Calculated properties

At the DFT-PBEsol level, ScGa3C3 in P-6m2 shows a unit cell volume of 96.17 Å³ and a number of atoms in the cell of 7.
At the MACE-MPA-0 (machine-learned potential) level, monoclinic copper yttrium oxide CuYO₂ in C2/m shows a unit cell volume (Z = 2) of 127.3 Å³.
At the MACE-MPA-0 (machine-learned potential) level, orthorhombic tantalum titanium silicide Ta₂TiSi₆ in C222 shows a volume of the conventional unit cell (Z = 2) of 258.0 Å³ and a volume per atom of 14.34 Å³.
According to DFT-HSE06, tetragonal chromium nickel platinum nitride Cr₂NiPtN in P4/mmm has a unit-cell volume (5 atoms) of 62.06 Å³ and a volume per atom of 12.41 Å³.
At the HSEsol level, triclinic calcium platinum tin selenide Ca₇PtSn₄Se₁₆ in P1̄ shows a unit cell volume of 768.0 Å³, a number of formula units Z of 1 and a volume per atom of 27.43 Å³.
According to SevenNet-l3i5 (machine-learned potential), tetragonal YZnAsO in P4/nmm has a unit-cell volume (Z = 2) of 141.4 Å³.
At the MACE-MPA-0 (machine-learned potential) level, orthorhombic AuPb₄ intermetallic in Ccce shows a volume of the unit cell of 603.8 Å³, a number of atoms in the cell of 20 and a volume per atom of 30.19 Å³.
According to DFT-r2SCAN, layered hexagonal AlN has a volume of the unit cell (4 atoms) of 38.84 Å³.
According to rVV10, trigonal Mo₃PtS₇Te in P3m1 has a conventional cell volume (Z = 1) of 238.1 Å³ and a volume per atom of 19.85 Å³.
According to r²SCAN+D3(BJ), B19 WIr in Pmma has a volume of the conventional unit cell of 58.89 Å³ and a number of atoms in the cell of 4.
At the DFT-r2SCAN level, hexagonal Au₃Ni₂In intermetallic in P6̄m2 shows a unit cell volume of 95.34 Å³ and a number of atoms in the cell of 6.
At the r²SCAN+rVV10 level, tetragonal actinium tin oxide Ac₂SnO in P4/nmm shows a volume of the conventional unit cell of 235.0 Å³ and a number of atoms in the cell of 8.